Calculated properties

formula, space group, method, result
monoclinic KEuPSe4, "P21/m, No. 11", PBE+D3, unit-cell volume (14 atoms) 389.9 Å³
rhombohedral NdOF, -, r2SCAN, "unit-cell volume (hexagonal axes, 18 atoms) 265.3 Å³"
gray As, "R-3m, No. 166", LDA, unit-cell volume (hexagonal axes) 126.5 Å³; number of atoms in the cell 6
trigonal intermetallic ZnIr2Sn2, "P-3m1, No. 164", HSE06, unit-cell volume (5 atoms) 90.02 Å³